DFT results

The (10-10) surface of HoCuIn (P-62m) (ending in HoCuIn over In and, on the other side, ending in In over Cu) was studied in r2SCAN meta-GGA, where its γ_avg equals 1.43 J/m^2 and its mean tensile surface stress averaged over in-plane directions equals 0.9 N/m.

Within r2SCAN meta-GGA, the Co-Ag compound Co4Ag3 (R-3m, #166) (uniaxial strain ε = -1.5% along [11-20]) is found to have a total magnetic moment per atom of 1.1 μ_B/atom.

Sr2Sn3 (Immm) was studied in r2SCAN meta-GGA, where its cell volume per atom equals 33 A^3/atom.

Within r2SCAN meta-GGA, the Sr-Ca-Pd-Ga compound Sr2CaPd4Ga3 (P-4m2, #115) is found to have a bulk elastic modulus of 70 GPa.

the fcc Cu(111)/monoclinic PbTi3O7(001) interface was studied in r²SCAN+rVV10 (remark: this method failed a lab check: work of separation), where its interfacial work of separation equals 1.01 J/m^2.

Within r²SCAN with HSE06 band edges, oxygen incorporated on the arsenic sublattice (OAs) in ordered AlSb0.125As0.875 (F-43m, #216) (24g (0.5, 0.25, 0.25)) (remark: further charges may be stable) is found to have a zero-phonon line for hole capture in charge state -1 of 0.90 eV and a structural relaxation energy after a defect of charge -1 captures a hole of 0.69 eV.

CaLaAuZn (F-43m) was studied in r2SCAN meta-GGA, where its lowest Γ-point phonon frequency excluding acoustic modes (imaginary reported as negative) equals 59.68 cm^-1, its electron-phonon interaction constant lambda equals 0.548 and its conduction-electron mean free path at 300 K equals 5.240 nm.

Within r²SCAN + spin-orbit coupling, the Ni-Pd compound NiPd2 (I4/mmm, #139) is found to have an orbital magnetic moment of nickel with spins along c of 0.064 μ_B, a m_orb(Ni) for M ∥ a of 0.078 μ_B and a m_orb(Pd) for M ∥ a of 0.031 μ_B.